HSEsol predicts that Ba5Ta4S15 (#15) has a total magnetic moment of 0.00 μB per formula unit. r²SCAN-L gives Cu3Co4Si (#139) (remark: doubtful: it relaxed to a cell whose proportions differ from the given one's by over 8%; another spin order may be lower) a net magnetic moment of 4.24 μB per formula unit. r²SCANh predicts that Ti9SiO20 (#82) has a magnetic moment per formula unit of 0.00 μB. r2SCAN gives Hf3TaC4 (#221) a net magnetic moment of 0.00 μB per formula unit. PBE predicts that ZnNiMnO4 (#74) has a magnetic moment per formula unit of 1.00 μB. r2SCAN predicts that ZrNb7 (#166) has a total spin moment per formula unit of 0.00 μB. r²SCAN+rVV10 gives Ag3PS4 (silver tetrathiophosphate) (#5) a total spin moment of 0.00 μB/formula unit. r²SCAN+rVV10 gives Fe7Ir (#139) a net magnetisation per formula unit of 20.08 μB. optPBE-vdW predicts that Co12Ni3Pd (#187) (remark: another spin order may be lower) has a net magnetisation of 20.73 μB per formula unit. HSEsol predicts that Ca7Ag16HgTe16 (#12) has a magnetic moment of 0.00 μB per formula unit. PBE predicts that orthorhombic TiNiSi has a net magnetisation per formula unit of 0.00 μB. r2SCAN predicts that LaCu3Mn4O11 (#8) has a net magnetisation per formula unit of 12.00 μB. PBE predicts that Ti4FePb2 (#140) has a magnetic moment per formula unit of 0.00 μB. r²SCAN+U gives NiPdPuO6 (#163) a magnetic moment per formula unit of 4.00 μB. r2SCAN predicts that LaIrSi (#198) has a magnetic moment per formula unit of 0.00 μB. PBE predicts that grattarolaite (Fe3PO7) (remark: other calculations of this phase find no net moment) has a magnetic moment of 15.00 μB/formula unit.